r2SCAN with HSE06 band edges gives a N dopant on a Se site in ordered Cd0.25Zn0.75Se (P-43m) an acceptor ionization energy (0/-1) of 0.11 eV and a transition level ε(0/-1) measured down from the CBM of 1.99 eV.

HSE06 gives a Cl dopant on an O site in ordered In1.5Ga0.5O3 (R-3) (Wyck. 18f, x/a = 0.02, y/b = 0.2, z/c = 0.4) a transition level ε(+1/0) measured from the VBM of 2.97 eV and a donor ionization energy (+1/0) of 0.02 eV.

DD-RSH-CAM predicts that H vacancy in AgC3N2H6S (P-1) (site 2i at 0.4 0.34 0.5) (remark: further charges may be stable) has a transition level ε(+1/0) measured from the VBM of 3.05 eV, a donor ionization energy (+1/0) of 3.14 eV, an acceptor ionization energy (0/-1) of 5.26 eV and a transition level ε(0/-1) measured down from the CBM of 0.93 eV.

HSE06 gives the complex formed by an Al dopant on a Si site and a F dopant on an O site in hafnon (HfSiO4) (remark: Al_Si–F_O(-2) has rearranged away from the named sites; the host may rearrange around Al_Si–F_O(-2)) a transition level ε(0/-2) measured from the VBM of 6.40 eV and a transition level ε(0/-2) measured down from the CBM of 0.84 eV.

r2SCAN with HSE06 band edges gives an O self-interstitial in Mg2OSe (Pmmn) (remark: further charges may be stable) a transition level ε(0/-2) measured from the VBM of 2.30 eV and a transition level ε(0/-2) measured down from the CBM of 1.27 eV.

HSE06 predicts that a Li dopant on a Ca site in cotunnite-type CaH2 has a transition level ε(+1/-1) measured from the VBM of 1.69 eV and a transition level ε(+1/-1) measured down from the CBM of 2.36 eV.

DD-RSH-CAM gives a F dopant on an O site in zeta-Nb2O5 (Wyck. 8f, x/a = 0.11, y/b = 0.45, z/c = 0.97) (remark: further charges may be stable) a transition level ε(+1/0) measured from the VBM of 4.09 eV and a donor ionization energy (+1/0) of 0.81 eV.

r²SCAN gives the complex formed by a F dopant on an O site and a Ge vacancy defect in alpha-quartz GeO2 (P3121) (remark: F_O–v_Ge(+1) can rearrange into a lower defect; F_O–v_Ge can rearrange into a lower defect) a transition level ε(+1/0) measured from the VBM of 1.85 eV.